Simulation summary

Within harmonic phonons in HSE06 (as a correction to r2SCAN's), Al2Si2O7 (C2/c) is found to have a HSE06 vibrational entropy S_vib at 298 K of 132 J/(mol K), a heat capacity at 298 K in the harmonic approximation (HSE06) of 165 J/(mol K), a first phononic band gap edge ratio ω_top/ω_bottom from HSE06 (1 when there is no gap) of 1.05, an ω_max(Γ) (HSE06, no LO-TO splitting) of 1135 cm-1, a largest imaginary phonon frequency (HSE06, given as negative, 0 if none) of 0 cm-1 and a HSE06 frequency of the softest zone-centre optic mode (negative when imaginary) of 131 cm-1. Measurements on Al2Si2O7 (phase not stated) find a standard entropy of 32.612 cal/(mol K) (298 K).